First-principles data

Q: What does r2SCAN give for RhPt6Cu (P4/mmm)?
A: The interband ε2 at 0.5 eV is 119, the interband ε2 at 0.75 eV is 100, the interband ε2 at 1 eV is 94, the interband ε2 at 1.25 eV is 55, the interband ε2 at 1.5 eV is 36 and the interband ε2 at 2 eV is 25.

Task: estimate the r2SCAN result for Ti3S (I-4).
Answer: interband ε2 at 0.5 eV 71, interband ε2 at 0.75 eV 51, interband ε2 at 1 eV 39, interband ε2 at 1.25 eV 37, interband ε2 at 1.5 eV 32 and interband ε2 at 2 eV 24

Task: estimate the r2SCAN result for RuMg2Sc (Immm).
Answer: interband ε2 at 0.5 eV 9.9, interband ε2 at 0.75 eV 18, interband ε2 at 1 eV 24, interband ε2 at 1.25 eV 34, interband ε2 at 1.5 eV 35 and interband ε2 at 2 eV 20

Q: What does r2SCAN give for Sn6InMg (P4/mmm)?
A: The interband ε2 at 3 eV is 8.1 and the interband ε2 at 5 eV is 1.6.

Task: estimate the r2SCAN result for CaRh3GaSi (P-6m2).
Answer: interband ε2 at 3 eV 7.5 and interband ε2 at 5 eV 5.3

Q: What does r2SCAN give for InPt4Sc5 (P4/mmm)?
A: The interband ε2 at 3 eV is 6.4 and the interband ε2 at 5 eV is 18.

Task: estimate the r2SCAN result for SnPtNb6 (Pm-3).
Answer: interband ε2 at 3 eV 18 and interband ε2 at 5 eV 9.3

Q: What does r2SCAN give for PtRh2Nb (P4/mmm)?
A: The interband ε2 at 0.5 eV is 18, the interband ε2 at 0.75 eV is 40, the interband ε2 at 1 eV is 38, the interband ε2 at 1.25 eV is 34, the interband ε2 at 1.5 eV is 38 and the interband ε2 at 2 eV is 41.

Task: estimate the r2SCAN result for Ga3Au9La (C2/m).
Answer: interband ε2 at 3 eV 9.5 and interband ε2 at 5 eV 5.7

Task: estimate the r2SCAN result for IrZrSc (Pnma).
Answer: interband ε2 at 3 eV 14 and interband ε2 at 5 eV 12

Task: estimate the r2SCAN result for Zn3AgCa2 (Cm).
Answer: interband ε2 at 3 eV 6.7 and interband ε2 at 5 eV 3.5

Q: What does r2SCAN give for IrCo (P4/mmm)?
A: The interband ε2 at 3 eV is 13 and the interband ε2 at 5 eV is 7.0.

Task: estimate the r2SCAN result for CaLaC4 (C2/m).
Answer: interband ε2 at 3 eV 1.1 and interband ε2 at 5 eV 2.8

Task: estimate the r2SCAN result for BaAuGa3 (Cmcm).
Answer: interband ε2 at 3 eV 14 and interband ε2 at 5 eV 5.8

Task: estimate the r2SCAN result for Zn6CuNi5 (Cmmm).
Answer: interband ε2 at 3 eV 7.6 and interband ε2 at 5 eV 6.3

Task: estimate the r2SCAN result for Ga9NiSm2Ge2 (P4/nmm).
Answer: interband ε2 at 3 eV 21 and interband ε2 at 5 eV 6.9

Task: estimate the r2SCAN result for Sc8RhPt2 (C2/m).
Answer: interband ε2 at 3 eV 10 and interband ε2 at 5 eV 9.7

Q: What does r2SCAN+rVV10 give for BiZn2KRbAs (P3m1)?
A: The interband ε2 at 3 eV is 11 and the interband ε2 at 5 eV is 4.4.

Task: estimate the r2SCAN result for Sn3BiBa4O12 (Im-3m).
Answer: interband ε2 at 0.5 eV 0.00, interband ε2 at 0.75 eV 0.00, interband ε2 at 1 eV 0.00, interband ε2 at 1.25 eV 0.00, interband ε2 at 1.5 eV 0.00 and interband ε2 at 2 eV 1.3

Q: What does r2SCAN give for In6AgCa (P4/mmm)?
A: The interband ε2 at 0.5 eV is 80, the interband ε2 at 0.75 eV is 48, the interband ε2 at 1 eV is 42, the interband ε2 at 1.25 eV is 41, the interband ε2 at 1.5 eV is 40 and the interband ε2 at 2 eV is 27.

Task: estimate the r2SCAN result for InZnNbTi (Pmmm).
Answer: interband ε2 at 0.5 eV 63, interband ε2 at 0.75 eV 39, interband ε2 at 1 eV 30, interband ε2 at 1.25 eV 25, interband ε2 at 1.5 eV 21 and interband ε2 at 2 eV 17

Q: What does r2SCAN give for RhNi9Fe2 (P4/mmm)?
A: The interband ε2 at 0.5 eV is 52, the interband ε2 at 0.75 eV is 37, the interband ε2 at 1 eV is 36, the interband ε2 at 1.25 eV is 39, the interband ε2 at 1.5 eV is 38 and the interband ε2 at 2 eV is 29.

Task: estimate the r2SCAN result for CaZrAu2Ga2 (P-6m2).
Answer: interband ε2 at 0.5 eV 16, interband ε2 at 0.75 eV 5.5, interband ε2 at 1 eV 15, interband ε2 at 1.25 eV 21, interband ε2 at 1.5 eV 21 and interband ε2 at 2 eV 19

Q: What does r2SCAN give for La2NiPt3As4 (P-4m2)?
A: The interband ε2 at 0.5 eV is 46, the interband ε2 at 0.75 eV is 48, the interband ε2 at 1 eV is 32, the interband ε2 at 1.25 eV is 18, the interband ε2 at 1.5 eV is 16 and the interband ε2 at 2 eV is 15.